Calculated properties

r2SCAN predicts that tetragonal intermetallic Ti8VCo in P4/m has a bulk elastic modulus of 118 GPa.